Calculated properties

According to HSEsol, Ca7CrSn4Se16 (space group C2/m) has a highest magnetic moment on any atom of 3.00 μ_B and a saturation magnetization of 0.04 T. At the r²SCAN level, Sr3PtN2S2 (space group Pm) shows a highest magnetic moment on any atom of 0.06 μ_B, a saturation magnetization of 0.01 T, an absolute value of the spin polarization at EF of 12 % and a min(E_non-FM) − EFM of 6 meV per magnetic atom. At the r2SCAN+rVV10 level, trigonal CrInZn2S5 (space group No. 156) (remark: the magnetic order is undecided) shows a highest magnetic moment on any atom of 2.89 μ_B, a saturation magnetization of 0.19 T and a min(E_non-FM) − EFM of 0.0 meV per magnetic atom. At the r2SCAN+U level, orthorhombic cobaltic fluoride (space group No. 62) shows a highest magnetic moment on any atom of 3.10 μ_B, a saturation magnetization of 0.00 T and a min(E_non-FM) − EFM of -138 meV per magnetic atom. Experiment gives CoF3 (rhombohedral VF3 type, R-3c) an ordered moment of 4.4 μB (for Co, neutron diffraction). According to r2SCAN+U+rVV10, CoInTeO5 (space group P21/c) has a highest magnetic moment on any atom of 2.55 μ_B, a saturation magnetization of 0.00 T and a min(E_non-FM) − EFM of -2 meV per magnetic atom. At the r²SCAN level, monoclinic V3BaNS4 (space group No. 14) shows a highest magnetic moment on any atom of 1.63 μ_B and a saturation magnetization of 0.00 T. According to r²SCAN, Mg2CoRhO6 (space group R3) has a highest magnetic moment on any atom of 0.62 μ_B, a saturation magnetization of 0.24 T, an absolute value of the spin polarization at EF of 100 % and a min(E_non-FM) − EFM of 22 meV per magnetic atom. According to r²SCAN, hexagonal FeRe2B6 (space group No. 194) (remark: the magnetic order is undecided) has a highest magnetic moment on any atom of 0.94 μ_B, a saturation magnetization of 0.12 T, an absolute value of the spin polarization at EF of 8 % and a min(E_non-FM) − EFM of 0.0 meV per magnetic atom. According to r²SCAN, orthorhombic Al3MnGe (space group No. 44) has a highest magnetic moment on any atom of 3.45 μ_B, a saturation magnetization of 0.02 T, an absolute value of the spin polarization at EF of 3 % and a min(E_non-FM) − EFM of -96 meV per magnetic atom. At the r²SCAN level, hexagonal TaMgN2 (space group No. 194) (remark: the magnetic order is undecided) shows a highest magnetic moment on any atom of 0.25 μ_B, a saturation magnetization of 0.20 T, an absolute value of the spin polarization at EF of 61 % and a min(E_non-FM) − EFM of 0.0 meV per magnetic atom. According to r2SCAN+rVV10, monoclinic Co2BiYSe5 (space group No. 8) has a highest magnetic moment on any atom of 2.27 μ_B, a saturation magnetization of 0.00 T and a min(E_non-FM) − EFM of -122 meV per magnetic atom. According to r2SCAN+rVV10, monoclinic NiMnTi2Ge2 (space group No. 11) has a highest magnetic moment on any atom of 3.10 μ_B, a saturation magnetization of 0.00 T, an absolute value of the spin polarization at EF of 0.00 % and a min(E_non-FM) − EFM of -33 meV per magnetic atom. According to r²SCAN, LaCoN (space group P42/mmc) has a highest magnetic moment on any atom of 1.41 μ_B, a saturation magnetization of 0.00 T, an absolute value of the spin polarization at EF of 0.00 % and a min(E_non-FM) − EFM of -8 meV per magnetic atom.